DFT results

With DFT (PBEsol), we obtain for MgGeN$_{2}$ (P3m1) (+1.5% (0001) biaxial strain) an atomic volume of 12.2 A^3/atom.

With DFT (r2SCAN), we obtain for CdZn(SCN)$_{4}$ (I$\bar{4}$) a high-frequency dielectric constant ε$_{∞}$ of 3.18, a lowest optical phonon frequency at Γ of 39 1/cm and a highest zone-centre phonon wavenumber with the longitudinal-optical (LO) correction of 2225 1/cm.

With DFT (r2SCAN), we obtain for NaBaAs (P4/nmm) a crystallographic density D$_{x}$ of 4.30 g cm⁻³, an energy relative to competing phases of 22 meV/atom and an E$_{coh}$ per atom of 3.05 eV atom⁻¹.

With hybrid DFT (HSE06), we obtain for Ba$_{2}$PbWO$_{6}$ (Fm$\bar{3}$m) an atomic volume of 16.3 A^3/atom.

With DFT (r2SCAN), we obtain for monoclinic WO3 (P21/c) a crystallographic density D$_{x}$ of 7.18 g cm⁻³, an energy relative to competing phases of -48 meV/atom and an E$_{coh}$ per atom of 6.44 eV atom⁻¹. In experiments on it, the density is 7.2 g/cm³ (monoclinic) and the cohesive energy is 2439.8 kJ/mol, or 6.3217 eV per atom (enthalpy of atomisation at 298.15 K).

Calculations on (H$_{3}$O)SiH$_{3}$F$_{2}$ (P1) with r2SCAN+D3 yield a crystallographic density D$_{x}$ of 1.47 g cm⁻³.

Calculations on a sheet of WS2 (P63/mmc) (4 layers) with MACE-MPA-0+D3(BJ) (machine-learned potential) yield an energy of cleavage of 0.50 J m-2.

With r2SCAN+D4, we obtain for AlAsO$_{3}$ (R$\bar{3}$) an energy cost of exfoliation per unit area (ΔE$_{exf}$) of 14.6 meV/Å^2.

With DFT (PBEsol), we obtain for monoclinic ordered Al$_{0.5}$In$_{0.5}$GaZnO$_{4}$ (Pm, no. 6) (-1.5% uniaxial strain along [100]) (remark: doubtful) a reciprocal of the direction-averaged inverse hole effective mass of 1.172 m_e.

With DFT (PBE), we obtain for monoclinic ZrO$_{2}$ (P2$_{1}$/c) a formation energy per atom of -3.42 eV atom⁻¹. In the lab, it shows a formation enthalpy of -1100 kJ/mol, or -3.8 eV/atom (monoclinic, 298 K).

Calculations on Ca2SnZrO6 (Fm-3m) with rigid-ion Morse (force field) yield a lowest Γ-point phonon frequency excluding acoustic modes (imaginary reported as negative) of -209.6 1/cm.

With DFT (PBEsol), we obtain for BaCuHfO$_{4}$ (I4mm) (under 8 GPa pressure) (remark: doubtful) a DOS near E$_{F}$ (about ±0.2 eV) of 0.100 states/eV per atom.